Calculated properties

a photovoltaic cell's simulation (drift-diffusion, with HSE06's gap and AMSET on r2SCAN's bands) run on chalcopyrite BeGeAs₂ finished: cell efficiency under the laser at 638 nm = 0.86 %, fill factor under the laser at 638 nm = 66 %, short-circuit current per watt under the laser at 638 nm = 26 mA/W, open-circuit voltage under the laser at 638 nm = 0.51 V